Calculated properties

Formula	Space group	Case	Method	Remark	Result
HgPb6Se7	I4/mmm, tetragonal	-	DFT (PBEsol)	-	DOS within ~0.4 eV of EF 0.111 states/eV per atom
CuPt12Re3	P4/mmm, tetragonal	-	PBEsol+SOC	-	DOS within ~0.4 eV of EF 1.096 states/eV per atom
Ti2MnPd9	P4/mmm	neutral Mn vacancy, 48-atom cell	r2SCAN meta-GGA	-	DOS within ~0.4 eV of EF 0.605 states/eV per atom; DOS spin polarization near EF 2.60 %; net spin magnetisation per cell 13.11 μB; maximum site-projected spin moment 4.151 μB
CCo3Ta8	P422, tetragonal	-	r2SCAN meta-GGA	-	DOS within ~0.4 eV of EF 0.782 states/eV per atom
Al3Cu2Ni3	P-1, triclinic	-	r2SCAN meta-GGA	-	DOS within ~0.4 eV of EF 0.424 states/eV per atom
MoTa3W4	P4/mmm, tetragonal	Zr_Ta center (site 2 of 2), 1 of 12 replaced	DFT (PBEsol)	-	DOS within ~0.4 eV of EF 0.571 states/eV per atom
SrPdZnGe2	I-4m2	Pt substituting for Pd, 1 in 5	BEEF-vdW	-	DOS within ~0.4 eV of EF 0.339 states/eV per atom
Ge3La8Se5	R-3m, rhombohedral	neutral V_Se center (site 2 of 3), 32-atom supercell	HSE06 hybrid DFT	-	DOS within ~0.4 eV of EF 0.286 states/eV per atom
O6PbRu2Sn	R3, rhombohedral	-	HSE06 hybrid DFT	-	DOS within ~0.4 eV of EF 0.029 states/eV per atom; DOS spin polarization near EF -87.45 %; maximum site-projected spin moment 1.166 μB
AgCu3Hf4Mg4Zn4	P-43m, cubic	-	HSE06 hybrid DFT	doubtful	DOS within ~0.4 eV of EF 0.257 states/eV per atom
AlAu2Ca	P63/mmc, hexagonal	-	DFT (PBEsol)	-	DOS within ~0.4 eV of EF 0.398 states/eV per atom
Al6CoSi2	P-62m, hexagonal	Ge_Si center, 16.7% Ge-doped	r2SCAN meta-GGA	-	DOS within ~0.4 eV of EF 0.234 states/eV per atom
Fe7Nb6	R-3m, rhombohedral	-	HISS	-	DOS within ~0.4 eV of EF 0.542 states/eV per atom; DOS spin polarization near EF 34.53 %; maximum site-projected spin moment 2.994 μB
PdS6Ta2	C2/m, monoclinic	Te_S center (site 2 of 3), 1 of 18 replaced	r2SCAN meta-GGA	-	DOS within ~0.4 eV of EF 0.103 states/eV per atom
Al2CoFe	P4/mmm, tetragonal	-	r2SCAN meta-GGA	-	DOS within ~0.4 eV of EF 0.617 states/eV per atom; DOS spin polarization near EF -63.50 %; maximum site-projected spin moment 0.873 μB
Ca3RhZn3	P-1, triclinic	Ga_Zn center (3-fold site), 1 of 12 replaced	r2SCAN meta-GGA	-	DOS within ~0.4 eV of EF 0.570 states/eV per atom